Task: estimate the BEEF-vdW result for NaBiSe2 in R-3m.
Answer: volume of the conventional unit cell (hexagonal axes, Z = 3) 334.2 Å³ and volume per atom 27.85 Å³

Q: What does DFT-r2SCAN give for SnC₁₄Si in R3m, rhombohedral?
A: The volume of the unit cell (hexagonal axes) is 356.2 Å³ and the number of atoms in the cell is 48.

Q: What does HSEsol give for strontium vanadium molybdenum oxide (Sr₁₆V₇MoO₃₂) in C2/m, monoclinic?
A: The unit cell volume is 1444 Å³ and the number of formula units Z is 2.

Task: estimate the DFT-r2SCAN result for Ba₂SrAu₂Al₂O₅ in I4/mmm, tetragonal.
Answer: unit-cell volume 387.1 Å³ and number of atoms in the cell 24